Simulation summary

When tetragonal Ti2ZnSn (space group No. 139) is calculated with PBEsol, the elastic Debye temperature is 399.1 K. When SrWS4 (space group I41/a) is calculated with PBEsol, the elastic Debye temperature is 186.0 K. We ran MACE-MPA-0 (machine-learned potential) on Ti6InSn (space group Pmm2) (1 + 1 superlattice) and found that its elastic Debye temperature is 301.8 K. When Zn2HfTiN4 (space group P2/m) is calculated with PBEsol, the elastic Debye temperature is 427.9 K. When Cd3ZnSe3Te (space group Pmm2) is calculated with PBEsol, the elastic Debye temperature is 191.0 K. We ran GFN1-xTB (tight binding) on orthorhombic TaSi3C4 (space group No. 38) and found that its elastic Debye temperature is 574.8 K. We ran PBEsol on rhombohedral Ti2CO (space group No. 160) and found that its elastic Debye temperature is 831.3 K. We ran r2SCAN on NaLiMgCoF6 (space group R3) and found that its elastic Debye temperature is 492.7 K.